Calculated properties

Calculations on PtSn2HfSe8 in Cm, no. 8 with rVV10 yield a unit cell volume (Z = 2) of 619.2 Å³. Calculations on GeHgS2 in P3m1, no. 156 with DFT (PBEsol) yield a volume of the unit cell (Z = 1) of 89.37 Å³ and a volume per atom of 22.34 Å³. With r2SCAN+rVV10, we obtain for BaLi4Sb2 in R-3m, no. 166 a cell volume (hexagonal axes, Z = 3) of 515.4 Å³. With WC, we obtain for half-Heusler PtTiGe in F-43m, no. 216 a unit-cell volume (12 atoms) of 210.0 Å³ and a volume per atom of 17.50 Å³. Calculations on Rh6AgGe3Sb in P-6m2 with r2SCAN meta-GGA yield a cell volume of 172.4 Å³ and a number of atoms in the cell of 11. With r2SCAN meta-GGA, we obtain for Co2Sr2O5 in Cc, no. 9 a unit cell volume of 478.8 Å³, a number of atoms in the cell of 36 and a volume per atom of 13.30 Å³. With SCAN+rVV10, we obtain for BiAlMg2O6 in R3, no. 146 a unit cell volume (hexagonal axes, Z = 3) of 314.5 Å³. With DFT (PBEsol), we obtain for Au2Cu2RbK3Cl4Br8 in P-4m2, no. 115 a conventional cell volume of 570.4 Å³, a number of formula units Z of 1 and a volume per atom of 28.52 Å³. Calculations on RbCsO2 in Imm2, no. 44 with MS-PBEl yield a conventional cell volume of 211.1 Å³ and a number of formula units Z of 2. Calculations on wurtzite zinc sulfide in P63mc, no. 186 with DFT-LDA yield a unit cell volume of 74.85 Å³ and a number of formula units Z of 2. With mBEEF, we obtain for Al3CuAg in I4mm, no. 107 a volume of the unit cell (Z = 2) of 149.9 Å³ and a volume per atom of 14.99 Å³. Calculations on full-Heusler SnZrRh2 with r2SCAN meta-GGA yield a volume of the conventional unit cell (Z = 4) of 272.8 Å³. With DFT (PBEsol), we obtain for Al4Sb3P in P-43m, no. 215 a cell volume of 213.6 Å³ and a number of formula units Z of 1. With HSE12s, we obtain for CuSnAsTe in R3m a unit cell volume (hexagonal axes) of 327.6 Å³ and a number of formula units Z of 3. With r2SCAN meta-GGA, we obtain for W2ZrHfC4 in C2/m, no. 12 a unit-cell volume of 182.0 Å³, a number of formula units Z of 2 and a volume per atom of 11.37 Å³. Calculations on Ca4Li4Sb3As in Pmn21, no. 31 with r2SCAN+rVV10 yield a conventional cell volume of 558.5 Å³ and a number of atoms in the cell of 24. With DFT (PBEsol), we obtain for Al2Co2LaB in P4/mmm, no. 123 a unit-cell volume (6 atoms) of 89.05 Å³. Calculations on trigonal tellurium with PET-OMat-S (machine-learned potential) yield a unit-cell volume (3 atoms) of 105.5 Å³ and a volume per atom of 35.18 Å³. Calculations on RhTa in P4/mmm, no. 123 with r2SCAN meta-GGA yield a conventional cell volume of 31.34 Å³ and a number of formula units Z of 1. Calculations on Hg3Sb2I2 in P-1, no. 2 with r2SCAN+D3(BJ) yield a unit cell volume of 249.6 Å³ and a number of formula units Z of 1. Calculations on Sc2BaS4O12 in P-1, no. 2 with MACE-MPA-0 (machine-learned potential) yield a conventional cell volume (19 atoms) of 305.5 Å³. With DFT (PBE), we obtain for zinc-blende cadmium selenide in F-43m, no. 216 a cell volume of 239.4 Å³ and a number of formula units Z of 4. With PET-OMat-S+D3(BJ) (machine-learned potential), we obtain for MoSSe in P-6m2, no. 187 a unit cell volume of 111.3 Å³ and a number of atoms in the cell of 6. With SCAN, we obtain for Nowotny–Juza MgLiAs a cell volume (12 atoms) of 232.5 Å³ and a volume per atom of 19.38 Å³. Calculations on ordered Mg3As1.5P0.5 in R-3m, no. 166 with PW91 yield a unit-cell volume (hexagonal axes, 30 atoms) of 701.1 Å³. Calculations on CuVTi2 in P42/mmc, no. 131 with BEEF-vdW yield a unit cell volume of 117.7 Å³ and a number of atoms in the cell of 8. Calculations on Sn3Ru7 in C2/m, no. 12 with PET-OMAD-S (machine-learned potential) yield a conventional cell volume of 303.8 Å³ and a number of atoms in the cell of 20. With HSE06 hybrid DFT, we obtain for RuTa3 in Fm-3m, no. 225 a conventional cell volume of 263.3 Å³ and a number of atoms in the cell of 16. Calculations on Sn2CdMgP4 in I-4, no. 82 with DFT (PBEsol) yield a volume of the conventional unit cell of 398.9 Å³ and a number of formula units Z of 2. Calculations on dhcp lanthanum in P63/mmc, no. 194 with revTPSS yield a conventional cell volume of 141.5 Å³ and a number of atoms in the cell of 4. Calculations on Ba3SnBr2 in Immm with DFT (PBEsol) yield a volume of the conventional unit cell (12 atoms) of 466.7 Å³ and a volume per atom of 38.89 Å³. With DFT (PBEsol), we obtain for SnYAs2 in P4/mmm, no. 123 a cell volume of 96.13 Å³, a number of formula units Z of 1 and a volume per atom of 24.03 Å³.